Computed values

compound & space group & method & remark & absorption index k at 193 nm \\
\hline
Pb2FeH6 & Fm-3m & DFT-LDA & - & 2.629 \\
CdTiO3 & Pnma & r2SCAN meta-GGA & doubtful: two programs disagree under PBEsol & 1.161 \\